The (10-10) surface of Ti2GaC MAX phase (P63/mmc) (13.2 Å film) was studied in r²SCAN+rVV10+SOC, where its electron work function equals 3.89 eV.